{"formula": "InSbO2", "sg": "P63/mmc", "xc": "HSE", "remark": "without LO-TO splitting", "ω_max(Γ) [cm-1]": 547}
{"formula": "VAl28", "sg": "I-43m", "xc": "r²SCAN", "mean V Bader volume [Å3]": 14.2, "mean Al Bader volume [Å3]": 16.3}